- RuAl2 (space group Fddd): LAK cell volume (Z = 8) 336.1 Å³
- B1 lanthanum antimonide: PET-OMat-S (machine-learned potential) cell volume (Z = 4) 280.9 Å³, volume per atom 35.11 Å³
- Ti3Co3SiGe2 (space group P-6): PBEsol cell volume 117.4 Å³, number of formula units Z 1, volume per atom 13.05 Å³
- hcp thulium: LAK cell volume (2 atoms) 63.92 Å³